Crystal; Symmetry; Method; Result
Mg3ScAg4; #123; LDA; volume of the conventional unit cell (Z = 1) 139.7 Å³
InGaSe2; #31; PET-OMAD-S (machine-learned potential); "volume of the conventional unit cell 191.6 Å³; number of formula units Z 2; volume per atom 23.95 Å³"
Ni2GeO4; Fd-3m; r2SCAN+U+rVV10; volume of the conventional unit cell (56 atoms) 555.0 Å³
CoTiO3; R-3; HSE06; "volume of the conventional unit cell (hexagonal axes) 307.8 Å³; number of atoms in the cell 30; volume per atom 10.26 Å³"